DFT results

Compound  Space group  Theory  Result
tetragonal Cu7ZnSi2  I4/mmm  r2SCAN  interband ε2 (3 eV) 5.2; interband ε2 (5 eV) 6.7
hexagonal YCo6Si6  P6/mmm  r2SCAN  interband ε2 (0.5 eV) 57; interband ε2 (0.75 eV) 28; interband ε2 (1 eV) 21; interband ε2 (1.25 eV) 21; interband ε2 (1.5 eV) 27; interband ε2 (2 eV) 9.2
orthorhombic Ca4Au3In  Pmmm  r2SCAN  interband ε2 (0.5 eV) 119; interband ε2 (0.75 eV) 53; interband ε2 (1 eV) 20; interband ε2 (1.25 eV) 11; interband ε2 (1.5 eV) 7.2; interband ε2 (2 eV) 4.0
Ag3Al4  Imm2  r2SCAN  interband ε2 (0.5 eV) 142; interband ε2 (0.75 eV) 80; interband ε2 (1 eV) 54; interband ε2 (1.25 eV) 34; interband ε2 (1.5 eV) 22; interband ε2 (2 eV) 24
Sc2Ru2Si2C  C2/m  r2SCAN  interband ε2 (0.5 eV) 31; interband ε2 (0.75 eV) 28; interband ε2 (1 eV) 35; interband ε2 (1.25 eV) 27; interband ε2 (1.5 eV) 19; interband ε2 (2 eV) 19